Calculated properties

Formula  Symmetry  Case  Theory  Site-averaged isomer shift δIS (rel. to Ir metal) [mm/s]
tetragonal Ca2RhIr3P4  No. 115  Mössbauer hyperfine parameters of 193Ir  r²SCAN  0.30
orthorhombic LaIr2Si  No. 63  Mössbauer hyperfine parameters of 193Ir  r²SCAN  0.99
rhombohedral La6RhIr2Au  No. 146  Mössbauer hyperfine parameters of 193Ir  r²SCAN  3.66